Simulation summary

formula & space group & method & theoretical minimum direct energy gap [eV] & density ρ [g cm⁻³] & decomposition energy ΔE_d (compound minus competing phases) [meV per atom] \\
\hline
CdBeGe2As4 & I-4 & HSE06 & 1.10 & 5.24 & 41 \\